First-principles data

Within r2SCAN meta-GGA, SrCa2SnO (space group No. 123) is found to have a net magnetic moment per formula unit of 0.00 μB.
BPO3 (space group R3) was studied in r2SCAN meta-GGA, where its magnetic moment equals 0.00 μB per formula unit.
Rb3Ta3O6(BO3)2 (space group No. 189) was studied in DFT (PBE), where its net moment equals 0.00 μB/formula unit.
Ba3Rh4 (space group No. 71) was studied in r2SCAN meta-GGA, where its net moment equals 0.00 μB per formula unit.